Task: estimate the r2SCAN+U result for Mn2VF6 in P42/mnm.
Answer: volume 13 Å³ per atom

Task: estimate the HSE06 result for rhombohedral VBSe in R-3m.
Answer: calculated band gap 0.0 eV

Task: estimate the PBEsol result for monoclinic Si3C in C2/m (ε_biax = -1.5% in the (001) plane).
Answer: lattice constant a 12.55 Å, lattice constant b 3.282 Å, lattice constant c 6.163 Å, density 2.775 g/cm³, mean distance to the nearest neighbour 1.949 Å and shortest distance from Si to its first shell of neighbours 1.957 Å

Task: estimate the r²SCAN result for monoclinic La2MoN4(001) surface in P2_1/c (outermost layer LaN, subsurface N).
Answer: tensile surface stress averaged over directions 0.5 N/m

Task: estimate the r2SCAN+U+rVV10 shifted to the HSE06 gap result for monoclinic CdMnH2F8 in C2/m.
Answer: refractive index at long wavelengths 1.55, electronic permittivity 2.42, refractive index at 589 nm 1.57, birefringence at long wavelengths 0.100, birefringence at 589 nm 0.105 and Abbe number 42

Q: What does r2SCAN+SOC give for orthorhombic VCoRuRh in Pmmm?
A: The magnetic anisotropy constant is 0.33 MJ/m³ and the magnetic anisotropy energy is 0.10 meV per magnetic atom.

Task: estimate the PBEsol result for a neutral phosphorus-site vacancy (site 4 of 8) in monoclinic Ta3Nb5P8 in Cm (32-atom supercell).
Answer: density of states within about 0.4 eV of the Fermi level 0.340 states/eV per atom

Task: estimate the r2SCANh, of the electrons alone, at long wavelengths result for antiperovskite Ca3BiN.
Answer: birefringence 0.000 and refractive index 2.974

Task: estimate the r2SCAN+rVV10 result for orthorhombic CsNpSeF2 in Cmcm.
Answer: volume 26 Å³ per atom

Q: What does r2SCAN with HSE06's shift give for amorphous Ge–As–Se–S (28 at.% Ge, 10 at.% As, 53 at.% Se and 9 at.% S) (remark: a learned potential made the glass; this method failed a lab check: Tauc gap, between like materials)?
A: The calculated Tauc gap is 1.634 eV.

Task: estimate the HSE06 result for tetragonal Fe2WCSn in P4/mmm (ε_biax = +2% in the (001) plane).
Answer: density of states within about 0.2 eV of the Fermi level 0.288 states/eV per atom, spin polarisation near the Fermi level -78.29 % and largest spin moment on one atom 2.521 μB

Q: What does r2SCAN+D3(BJ) give for trigonal Sr2NH in P-3m1?
A: The energy of formation is -0.8 eV per atom.

Q: What does r2SCAN+U give for schafarzikite-type NiSb2O4?
A: The electron mass (in the ab plane) is 3.1 m_e and the electron mass (along c) is 0.40 m_e.

Q: What does HSE06 give for rhombohedral RaPtCl6 in R-3m (biaxially strained by +1.5% in the (0001) plane, cell otherwise fixed)?
A: The onset of strong absorption (10 per μm) is 3.633 eV, the reflectance at 589 nm is 11.84 %, the refractive index at 589 nm is 2.049, the extinction coefficient at 589 nm is 0.000, the refractive index at 193 nm is 1.624 and the extinction coefficient at 193 nm is 0.711.

Task: estimate the r²SCAN result for CuMg3Sn2S8 in Imm2.
Answer: states at the Fermi level 0.36 per eV per atom

Q: What does r2SCAN+rVV10 give for monoclinic TlSeS in C2?
A: The field gradient Vzz (Tl) is 6.39 ×10²¹ V/m², the field gradient's asymmetry (Tl) is 0.90, the field gradient Vzz (Se) is 60.3 ×10²¹ V/m², the field gradient's asymmetry (Se) is 0.10, the field gradient Vzz (S) is -21.5 ×10²¹ V/m² and the field gradient's asymmetry (S) is 0.74.